Calculated properties

Q: What does r²SCAN give for Hf2AlGe (space group P21/m)?
A: The interband imaginary permittivity ε″ at 3 eV is 15 and the interband imaginary permittivity ε″ at 5 eV is 11.

Task: estimate the r²SCAN result for Ba₂CuMg₆Zn (space group Fm-3m).
Answer: interband imaginary permittivity ε″ at 3 eV 9.8 and interband imaginary permittivity ε″ at 5 eV 2.2

Task: estimate the r²SCAN result for Mn₄MoV₃ (space group Pmmm).
Answer: interband imaginary permittivity ε″ at 0.5 eV 50, interband imaginary permittivity ε″ at 0.75 eV 33, interband imaginary permittivity ε″ at 1 eV 22, interband imaginary permittivity ε″ at 1.25 eV 22, interband imaginary permittivity ε″ at 1.5 eV 24 and interband imaginary permittivity ε″ at 2 eV 18

Task: estimate the r²SCAN result for NiPtY (space group P-62m).
Answer: interband imaginary permittivity ε″ at 0.5 eV 71, interband imaginary permittivity ε″ at 0.75 eV 55, interband imaginary permittivity ε″ at 1 eV 34, interband imaginary permittivity ε″ at 1.25 eV 31, interband imaginary permittivity ε″ at 1.5 eV 30 and interband imaginary permittivity ε″ at 2 eV 22

Q: What does r2SCAN+rVV10 give for GeSb₂TeY₄ (space group P2/m)?
A: The interband imaginary permittivity ε″ at 3 eV is 9.0 and the interband imaginary permittivity ε″ at 5 eV is 9.7.

Q: What does r²SCAN give for NiRuSc₆ (space group I4/mmm)?
A: The interband imaginary permittivity ε″ at 3 eV is 12 and the interband imaginary permittivity ε″ at 5 eV is 6.5.

Task: estimate the r2SCAN+rVV10 result for As₅Se₈ (space group F-43m).
Answer: interband imaginary permittivity ε″ at 0.5 eV 0.01, interband imaginary permittivity ε″ at 0.75 eV 1.3, interband imaginary permittivity ε″ at 1 eV 11, interband imaginary permittivity ε″ at 1.25 eV 7.4, interband imaginary permittivity ε″ at 1.5 eV 11 and interband imaginary permittivity ε″ at 2 eV 10

Q: What does r²SCAN give for Ti7As2S2 (space group Imm2)?
A: The interband imaginary permittivity ε″ at 3 eV is 14 and the interband imaginary permittivity ε″ at 5 eV is 8.4.

Task: estimate the r²SCAN result for C₄HfNb₃ (space group Cmmm).
Answer: interband imaginary permittivity ε″ at 3 eV 9.5 and interband imaginary permittivity ε″ at 5 eV 13

Task: estimate the r²SCAN result for Mg2ZnIn (space group I4/mmm).
Answer: interband imaginary permittivity ε″ at 3 eV 6.3 and interband imaginary permittivity ε″ at 5 eV 1.4

Q: What does r²SCAN give for InGa5 (space group Cmmm)?
A: The interband imaginary permittivity ε″ at 0.5 eV is 103, the interband imaginary permittivity ε″ at 0.75 eV is 67, the interband imaginary permittivity ε″ at 1 eV is 56, the interband imaginary permittivity ε″ at 1.25 eV is 54, the interband imaginary permittivity ε″ at 1.5 eV is 40 and the interband imaginary permittivity ε″ at 2 eV is 19.

Task: estimate the r²SCAN result for Al₄Sr₃Zn (space group Pmmn).
Answer: interband imaginary permittivity ε″ at 0.5 eV 13, interband imaginary permittivity ε″ at 0.75 eV 20, interband imaginary permittivity ε″ at 1 eV 21, interband imaginary permittivity ε″ at 1.25 eV 26, interband imaginary permittivity ε″ at 1.5 eV 25 and interband imaginary permittivity ε″ at 2 eV 23